First-principles data

tetragonal Ni2CuIn (space group I4/mmm), (100) surface, 3.8 Å thick film / PBEsol+DMFT / Sommerfeld coefficient γ 13.648 mJ/(mol K²)